DFT results

Sr2InGaS5 [#36]
functional: r²SCAN
electron effective mass m*: 0.46 mₑ

β-Ga2O3 [C2/m], Ti on Ga's site next to Zn on Ga's site
functional: HSE
remark: shallow levels aren't counted
highest stable charge state: 2 e
lowest stable charge state: -1 e

Ba3Sn2As4 [#14]
functional: r²SCAN+rVV10
NN Sn–As separation: 2.59 angstrom
NN Ba–As separation: 3.25 angstrom

SrCa3Cu [#11]
functional: r²SCAN
remark: metallic, and in good metals electrons carry most of the heat
B/G ratio: 2.41
v_l: 3.28 km s⁻¹
speed of sound (transverse waves): 1.69 km s⁻¹
average sound velocity: 1.90 km s⁻¹
Debye temperature T_D: 167 K
minimum lattice thermal conductivity: 0.32 W/(m·K)

LaRh2SbP [P4/nmm]
functional: r²SCAN
mean interband ε″ (800–2500 nm): 27

C [Fd-3m], interstitial Zn
functional: r²SCAN with HSE06 band edges
no-phonon line energy for hole trapping by the defect in charge state 0: 3.04 eV
average phonon energy for hole capture in charge state 0: 85 meV

CuReO3F2 [#11]
functional: r²SCAN
ΔE_f: -1.76 eV atom⁻¹

U2Mn2C3 [#12]
functional: r²SCAN
net spin moment: 0.00 μB per atom

Y2ZnO4 [Fd-3m]
functional: r²SCAN
electron density-of-states effective mass: 0.37 mₑ
N_C (300 K): 5.7e+18 cm^-3
energy difference between the first and second conduction bands: 1.58 eV
valence-band hole effective mass: 2.4 mₑ
effective hole mass for density of states calculations: 6.4 mₑ
effective density of states for holes at T = 300 K: 4e+20 cm^-3

Li4WO5 [#2], lithium self-interstitial
functional: r²SCAN with HSE06 band edges
remark: further charges may be stable
no-phonon line energy for hole trapping by the defect in charge state 0: 3.88 eV
relaxation energy for hole capture in charge state 0: 1.31 eV
average phonon energy for hole capture in charge state 0: 66 meV
S (Huang–Rhys, lower bound) for h⁺ capture at q = 0: 19.6
classical barrier for nonradiative hole capture in charge state 0: 1.27 eV
luminescence peak if a centre of charge 0 captures a hole radiatively: 2.58 eV

Na3VO3S [#161]
functional: r²SCAN
NN V–O separation: 1.69 angstrom
NN V–S separation: 2.23 angstrom
NN Na–O separation: 2.35 angstrom

C14H13BrO4 [#2]
functional: r²SCAN + SOC
r2SCAN E_g w/ SOC: 3.24 eV

VO2(R), at 4.5 GPa
functional: HSE
largest local spin magnetic moment μ_spin: 0.886 Bohr magnetons

La8Ag [#139]
functional: r²SCAN
V/N: 34.0 Å^3/atom

KOsONCl5 [#11]
functional: r²SCAN+rVV10
net spin moment: 0.00 μB per atom

Li2InI3 [#63]
functional: vdW-DF3-opt2
net spin moment: 0.00 μB per atom

TiCd2 [#191]
functional: optB86b-vdW
net spin moment: 0.00 μB per atom

Co/Pb metal–metal heterointerface
functional: r²SCAN
interfacial energy: 1.01 J/m^2
separation work per unit interface area: 1.70 J/m^2

3C-SiC, oxygen substituting for carbon
functional: HSE
double donor level (2+/1+) above E_v: 1.89 eV
double donor level (2+/1+) below E_c: 0.34 eV
donor level (1+/0) above E_v: 2.20 eV
donor level (1+/0) below E_c: 0.02 eV

Ag5PdF8 [I-4]
functional: r²SCAN
V/N: 13.3 Å^3/atom

CrPt [#51], on the lattice of VPt
functional: r²SCAN
calculated electronic band gap: 0.00 eV

K2CaMgBi2 [#115]
functional: r²SCAN+rVV10
Ca NQCC (absolute value): 0.383 MHz
highest zero-field quadrupole resonance frequency of the Ca nuclei: 0.082 MHz
V_zz at the Mg nucleus: 0.64 ×10²¹ V/m²
Mg-site field-gradient asymmetry parameter: 0.00
Mg NQCC (absolute value): 3.07 MHz
highest zero-field quadrupole resonance frequency of the Mg nuclei: 0.922 MHz

Ca2AlIn3O8 [Pm]
functional: rMS-RPBEl
remark: doubtful: the cell and its end members may not have kept one structure
mixing enthalpy with respect to P21/m CaAl2O4 and P21/m CaIn2O4: 35.9 meV per atom

VTe4 [#124], (110) facet, Te termination above Te and V, from the bulk band edges
functional: HSE
surface ionization energy: 4.57 eV

CsAuMnTe2 [#67]
functional: HSE
remark: not the ground state
calculated electronic band gap: 2.20 eV

heterosite FePO4, double counting: following, bands: pbesol, kelvin: 600
functional: PBEsol+DMFT at 600 K
share of the density of states projected onto magnetic ions at the poorer edge of that gap: 42 %

FePt3Ga [#15]
functional: r²SCAN
maximum ρλ over the transport axes: 18.5 ×10⁻¹⁶ Ω m²
transport spin polarization: 61 %

NaGeSb [#186]
functional: r²SCAN
lattice parameter a: 4.046 angstrom
unit cell dimension c: 11.79 angstrom
crystallographic density D_x: 4.319 g/cc
mean NN distance: 2.853 angstrom

Ga8BiAs7 [#216], at 300 K
functional: r²SCAN
lattice thermal conductivity: 18 W/(m·K)
κ_lat without phonon-isotope scattering: 19 W/(m·K)
lattice thermal conductivity κ_L for 100 nm grains: 8.2 W/(m·K)
lattice thermal diffusivity α_L: 11 mm²/s
constant-volume volumetric heat capacity ρc_v: 1.63 MJ/(m³ K)
anharmonic linewidth/frequency (heat-capacity-weighted, %): 0.53

BaHgF4 [#15]
functional: r²SCAN shifted to the HSE06 gap
direct absorption onset at α = 1 μm⁻¹: 5.32 eV
calculated absorption onset energy minus bandgap: 0.84 eV
direct absorption onset at α = 10 μm⁻¹: 6.14 eV
α_dir(589 nm): 0.00 per μm
ideal PCE at 0.5 μm absorber thickness (direct transitions only): 0.0 %

BaHg(SeO4)2 [R-3]
functional: r²SCAN + SOC
valence-band spin-splitting energy: 0.00 meV
valence-band linear Rashba/Dresselhaus spin-splitting coefficient: 0.00 eV Å
conduction-electron spin splitting: 0.00 meV
CB spin-splitting coefficient α: 0.00 eV Å

WCo2Cu [#139], on the lattice of WRh2Cu
functional: r²SCAN+rVV10
net spin moment: 0.65 μB per atom